DFT results

Within DFT-PBEsol, tetragonal Mg$_4$CuTl$_5$ [P4/m] is found to have a cell volume of 231.9 Å³, a number of atoms in the cell of 10 and a volume per atom of 23.19 Å³.

orthorhombic CeNp$_3$O$_8$ [Cmmm] was studied in DFT-r2SCAN, where its cell volume (24 atoms) equals 319.9 Å³.

hexagonal La$_5$CSb$_3$ [P6$_3$/mcm] was studied in DFT-r2SCAN, where its conventional cell volume equals 534.4 Å³ and its number of atoms in the cell equals 18.

Within DFT-r2SCAN, orthorhombic Sc$_3$Ag$_2$Sn [Cmmm] is found to have a unit cell volume (12 atoms) of 250.3 Å³ and a volume per atom of 20.86 Å³.

Eu2NdCo3Ga [Cmcm] was studied in PBE+U, where its cell volume V equals 608.4 Å³, its number of atoms in the cell equals 28 and its volume per atom equals 21.73 Å³.

triclinic BaCrF$_8$ [P$\bar{1}$] was studied in r2SCAN+rVV10, where its unit cell volume equals 129.9 Å³ and its number of atoms in the cell equals 10.

Within DFT-r2SCAN, monoclinic BaSe$_2$S [P2$_1$] is found to have a unit cell volume of 220.3 Å³ and a number of formula units Z of 2.

Within DFT-r2SCAN, Cs2Na3AgF6 [C2] is found to have a volume of the conventional unit cell of 426.5 Å³, a number of atoms in the cell of 24 and a volume per atom of 17.77 Å³.